DFT results

orthorhombic LaMnInO5 (Pbam) / r²SCAN+U / free path beyond which half of the heat is carried at 300 K by the Boltzmann equation in r2SCAN+U: 87.8 nm / share of the heat-carrying phonons' scattering that is by four-phonon collisions at 300 K by the Boltzmann equation in r2SCAN+U: 2.9 %